ZnMn2O4 (I41/a); DFT-PBE; ΔE$_f$: -1.58 eV per atom; vs observed: ZnMn2O4 (hetaerolite, I41/amd): formation enthalpy = -1337 kJ/mol (298.15 K)